Hf₂TiSe₆ in C2/m (-1% uniaxial strain along [010]) was studied in rev-vdW-DF2, where its near-Fermi-level density of states (DOS, window half-width ≈ 0.2 eV) equals 0.168 states/eV per atom, its elastic strain energy equals 0.827 meV per atom and its tension-positive uniaxial stress equals -1.035 GPa.
Within DFT (r2SCAN), TaPt₂Al₃ in P4/mmm (on the lattice of TaCo2Al3) is found to have a near-Fermi-level density of states (DOS, window half-width ≈ 0.2 eV) of 0.358 states/eV per atom.
Within MS-PBEl, AlCoRuNi in Pmmm is found to have a near-Fermi-level density of states (DOS, window half-width ≈ 0.2 eV) of 0.544 states/eV per atom, an average vF of 3.337 10⁵ m/s, a near-EF spin polarization of -44.44 % and a maximum spin magnetic moment on a single atom of 2.084 μ_B.
Cu₂ZnGeSe₃Te in Cm (on the lattice of Cu2CdGeSe3Te) was studied in DFT (r2SCAN), where its near-Fermi-level density of states (DOS, window half-width ≈ 0.2 eV) equals 0.054 states/eV per atom.
A (100)-oriented surface of La₄RuIr in Cmmm (9.4 Å film) was studied in r²SCAN+SOC, where its near-Fermi-level density of states (DOS, window half-width ≈ 0.2 eV) equals 0.752 states/eV per atom.
Sc₄Ir₃Pd in Cmmm was studied in DFT (r2SCAN), where its near-Fermi-level density of states (DOS, window half-width ≈ 0.2 eV) equals 0.331 states/eV per atom.
Within DFT (r2SCAN), Mg₄PtCu₃ in P4/mmm is found to have a near-Fermi-level density of states (DOS, window half-width ≈ 0.2 eV) of 0.290 states/eV per atom, a polycrystalline shear modulus in the Voigt-Reuss-Hill approximation of 41.78 GPa, a polycrystalline Young's modulus (Hill) of 108.3 GPa, a second-order elastic constant C11 of 168.9 GPa, a second-order elastic constant C12 of 19.50 GPa and a second-order elastic constant C13 of 76.83 GPa.
Within DFT (PBEsol), CaNi2Cd in R-3m (on the lattice of BaNi2Cd) is found to have a near-Fermi-level density of states (DOS, window half-width ≈ 0.2 eV) of 0.681 states/eV per atom and an average vF of 4.224 10⁵ m/s.
Mo₆Sn₂O in P3̄m1 was studied in r²SCAN+rVV10, where its near-Fermi-level density of states (DOS, window half-width ≈ 0.2 eV) equals 0.603 states/eV per atom.
Within DFT (PBEsol), the (010) surface of La7Bi3N2 in Cmmm (12.7 Å film) is found to have a near-Fermi-level density of states (DOS, window half-width ≈ 0.2 eV) of 0.818 states/eV per atom.
Within AM05, palladium (-1.5% biaxial strain in the (111) plane) is found to have a near-Fermi-level density of states (DOS, window half-width ≈ 0.2 eV) of 2.134 states/eV per atom, an average vF of 3.082 10⁵ m/s, an elastic strain energy of 6.486 meV per atom and an average of the two in-plane principal stresses (tension taken as positive) of -5.197 GPa.
K₂Tl₃ in I4/mmm was studied in HISS+SOC (remark: doubtful), where its near-Fermi-level density of states (DOS, window half-width ≈ 0.2 eV) equals 0.103 states/eV per atom.
La2Ru2Zn in Immm was studied in DFT (r2SCAN), where its near-Fermi-level density of states (DOS, window half-width ≈ 0.2 eV) equals 0.557 states/eV per atom.
Within DFT-LDA, Ti₂PdSi₂ in P4/mbm is found to have a near-Fermi-level density of states (DOS, window half-width ≈ 0.2 eV) of 0.533 states/eV per atom.
Within HSEsol, Co₄PdPt₃ in I4/mmm (remark: doubtful: it relaxed to a cell whose proportions differ from the given one's by over 8%) is found to have a near-Fermi-level density of states (DOS, window half-width ≈ 0.2 eV) of 0.336 states/eV per atom, a near-EF spin polarization of -40.71 % and a maximum spin magnetic moment on a single atom of 2.417 μ_B.
La₆MnZnN₂ in I4/mmm was studied in vdW-DF2, where its near-Fermi-level density of states (DOS, window half-width ≈ 0.2 eV) equals 0.980 states/eV per atom, its near-EF spin polarization equals -7.20 % and its maximum spin magnetic moment on a single atom equals 3.692 μ_B.